[PET-OMat-S (machine-learned potential)] paraelectric LiNbO3 (space group R-3c): conventional cell volume (hexagonal axes) = 331.8 Å³, number of formula units Z = 6